Calculated properties

crystal	space group	case	functional	remark	result
C22H18Cl2N2Pd	P-1	-	r2SCAN+rVV10	-	⟨q_Bader⟩(N) -1.27 e; ⟨q_Bader⟩(H) 0.07 e; ⟨q_Bader⟩(Pd) 0.73 e; ⟨q_Bader⟩(C) 0.07 e; ⟨q_Bader⟩(Cl) -0.57 e
PuCrRa₂O₆	Fm3̄m, No. 225	-	r2SCAN+U	-	magnitude of the Cr spin magnetic moment with spin-orbit coupling 2.48 Bohr magnetons; magnitude of the Pu spin magnetic moment with spin-orbit coupling 2.48 Bohr magnetons; total spin magnetic moment with spin-orbit coupling 0.18 μB per formula unit
Ba₃B₆O₁₁F₂	P2₁, No. 4	(001) surface plane, outermost layer BaO, subsurface BO, from the bulk band edges	HSE06	-	conduction band minimum below the vacuum level -0.65 eV
Rb2TlBiO4	I-4	-	HSE06	-	calculated band gap E_g 1.87 eV
Ta₂₁W₇₉ glass	-	-	r2SCAN	a learned potential made the glass; some cells are partly ordered; this method failed its lab check	total thermal conductivity (T = 600 K) 11.2 W m-1 K-1
InY₃Se₆	Cmc2₁, No. 36	-	r2SCAN+rVV10	-	pressure coefficient of the band gap dE_g/dP -23.7 meV/GPa; calculated hydrostatic deformation potential of the gap (dE_g/dlnV) 1.37 eV; calculated derivative of the smallest direct gap with respect to ln V 2.03 eV; bulk modulus B 58.0 GPa
Ga7S10	R32	-	r2SCAN	-	position of the strongest infrared absorption band 325 cm⁻¹; IR intensity of the most intense mode 917 km/mol; sum of IR intensities 5015 km/mol; highest polar longitudinal optical phonon frequency 418 cm⁻¹
Sc₂O₃	R3̄c, No. 167	electron carriers	r2SCAN+SOC	-	300 K Seebeck coefficient when doped to 1e+18 carriers per cubic centimeter -755 μV/K; 300 K Seebeck coefficient when doped to 1e+19 carriers per cubic centimeter -557 μV/K; 300 K Seebeck coefficient when doped to 1e+20 carriers per cubic centimeter -360 μV/K; 300 K Seebeck coefficient when doped to 1e+21 carriers per cubic centimeter -176 μV/K
UThNa₂N₄	P2/m, No. 10	-	r2SCAN	-	distance to the convex hull 0.0 meV/atom; cohesive energy per atom 5.33 eV/atom; calculated density 7.54 g/cm^3; SOC-corrected formation energy -1.268 eV/atom
KPbPS4	P21/m	-	r2SCAN+rVV10	-	number of 3p electrons per potassium atom in filled states 6.0; centroid of the occupied K 3p PDOS (E_VBM = 0) -12.92 eV; number of 6s electrons per lead atom in filled states 2.0; centroid of the occupied Pb 6s PDOS (E_VBM = 0) -6.42 eV; number of 6p electrons per lead atom in filled states 1.4; number of 3p electrons per phosphorus atom in filled states 2.8
Au₂Er₇Te₂	C2/m, No. 12	-	r2SCAN+rVV10	-	bulk modulus B_0 70 GPa
Ag2CdO4	I41/a	Ag on Cd's site, in equilibrium with the phases into which the crystal would decompose	r2SCAN with HSE06 band edges	-	ΔE_f(q = 0) with the Fermi energy at the VBM 0.84 eV; ΔE_f(q = -1) with the Fermi energy at the VBM 2.67 eV
Pt2CuZn	P4/mmm	-	r2SCAN	-	heat of formation -0.41 eV/atom
NbBa₂N₃	C2/c, No. 15	-	r2SCAN	-	vibrational Helmholtz free energy at 50 K 52 meV/atom; vibrational Helmholtz free energy at 100 K 48 meV/atom; vibrational Helmholtz free energy at 200 K 32 meV/atom; vibrational Helmholtz free energy at 298 K 7 meV/atom; vibrational Helmholtz free energy at 600 K -109 meV/atom; vibrational Helmholtz free energy at 1000 K -318 meV/atom
YInP₂O₈	I4̄m2, No. 119	p-type conduction	r2SCAN+SOC	-	300 K Seebeck coefficient when doped to 1e+18 carriers per cubic centimeter 671 μV/K; 300 K Seebeck coefficient when doped to 1e+19 carriers per cubic centimeter 473 μV/K; 300 K Seebeck coefficient when doped to 1e+20 carriers per cubic centimeter 279 μV/K; 300 K Seebeck coefficient when doped to 1e+21 carriers per cubic centimeter 117 μV/K
ZnCu₂GeSe₄	I4̄, No. 82	-	r2SCAN	-	1D u_rms(Cu) at 0 K 0.053 Å; 1D u_rms(Zn) at 0 K 0.049 Å; 1D u_rms(Ge) at 0 K 0.041 Å; 1D u_rms(Se) at 0 K 0.042 Å